Simulation summary

## Pt3SSe5 [P31m]
MACE-MPA-0+D3(BJ) (machine-learned potential) results
remark: doubtful: it relaxed to a cell whose proportions differ from the given one's by over 8%
unit cell volume: 178.8 Å³
number of atoms in the cell: 9
volume per atom: 19.87 Å³

## Y4Te2Se3 [P-3m1]
vdW-DF3-opt2 results
unit cell volume (Z = 1): 247.0 Å³